Computed values

[DFT-r2SCAN] Cu2ZrO5 [P21/c]: volumetric mass density = 5.51 g cm⁻³, E_hull (compound itself excluded from the hull) = 93 meV/atom, E_coh = 5.16 eV per atom
[mBEEF] NaMgTlF4 [I4mm]: conduction-band effective mass = 0.61 m0